Computed values

DFT (LDA) run on Nb6Mo5Pt (Immm) (remark: doubtful: it includes the strain energy of another functional's geometry) finished: heat of formation = -0.20 eV per atom
hybrid DFT (HSE06) run on Ti2GaC (R3m) (remark: doubtful: it includes the strain energy of another functional's geometry) finished: heat of formation = -0.87 eV per atom
DFT (LDA) run on VZn2Al (P4/mmm) (remark: doubtful: it includes the strain energy of another functional's geometry) finished: heat of formation = -0.17 eV per atom
DFT (r2SCAN) run on Sr3Au2P4 (C2/m) finished: heat of formation = -0.91 eV per atom
vdW-DF-cx run on MoIr8 (I4/mmm) (remark: doubtful: it includes the strain energy of another functional's geometry) finished: heat of formation = -0.15 eV per atom
r2SCAN+rVV10 run on Ta3SeI4Br3 (P63mc) finished: heat of formation = -0.81 eV per atom
hybrid DFT (HSE06) run on BaMg2Cu (R3m) (remark: doubtful: it includes the strain energy of another functional's geometry) finished: heat of formation = -0.02 eV per atom
DFT (r2SCAN) run on Heusler HoAu2In finished: heat of formation = -0.79 eV per atom
DFT (r2SCAN) run on YIrC2 (Amm2) finished: heat of formation = -0.39 eV per atom
DFT (r2SCAN) run on YCoSn2 (Immm) finished: heat of formation = -0.40 eV per atom
DFT (r2SCAN) run on Li3Mn2ZrSe6 (C2/m) finished: heat of formation = -1.25 eV per atom
DFT (r2SCAN) run on Lu2Fe3Co4B3 (P6/mmm) finished: heat of formation = -0.33 eV per atom